DFT results

According to HSE06 hybrid DFT, Bi2MgTiO6 in P21/c has a calculated energy band gap of 3.4 eV.